First-principles data

HSE06 run on MoO5Y2 (space group #62) finished: largest sphere-integrated Mo moment magnitude = 1.17 μ_B